r2SCAN+U gives CuTcO3 (space group Cc) a net moment of 0.00 μB per formula unit.
PBE predicts that HfMoV₂O₈ (space group P2) (remark: another spin order may be lower) has a magnetic moment of 3.95 μB/formula unit.
PBEsol+SOC gives Nb₃MnFe₂ (space group P4/mmm) (remark: doubtful; another spin order may be lower) a total spin moment per formula unit of 1.76 μB.
LDA predicts that CsCl-type FeAl (remark: other calculations of this phase find no net moment) has a total magnetic moment of 0.70 μB/formula unit.
MS-B86bl predicts that Co₃PtAl₄ (space group Im-3m) (remark: another spin order may be lower) has a net moment of 1.81 μB per formula unit.
PBE+U gives Fe2O3 (space group R-3c) (remark: other calculations of this phase find no net moment) a magnetic moment of 9.97 μB per formula unit.
r2SCAN+rVV10 predicts that Cs₃Ce₃PuSe₈ (space group R-3m) has a total magnetic moment of 7.00 μB per formula unit.
r2SCAN gives Sc₂O₂S (space group P6₃/mmc) a total magnetic moment of 0.00 μB per formula unit.